{"compound": "Sb4O2S3", "space_group": "P-1", "method": "r2SCAN+rVV10", "energy above hull [meV/atom]": 100, "cohesive energy [eV/atom]": 3.52, "density [g/cm³]": 4.75, "formation energy with spin-orbit coupling [eV/atom]": -0.608}
{"compound": "Fe2YSiC", "space_group": "Cmcm", "system": "double counting: fixed, bands: pbesol, kelvin: 600", "method": "PBEsol+DMFT at 600 K with a fixed double counting", "magnetic ions' share of the states at the poorer edge of the gap by DMFT, taken as 0 if there is no gap or a wide band sets it [%]": 0.00}
{"compound": "ZnLiSb", "space_group": "F-43m", "method": "r²SCAN", "elastic constant (C11) [GPa]": 80.3, "elastic constant (C12) [GPa]": 30.9, "elastic constant (C44) [GPa]": 37.4}
{"compound": "(011) Ga5Cu2Sr surface", "space_group": "Immm", "system": "top layer Sr, then Ga and, on the other side, top layer Ga, then Cu", "method": "r²SCAN", "mean surface energy [J/m²]": 1.06, "mean tensile surface stress averaged over directions [N/m]": 0.7}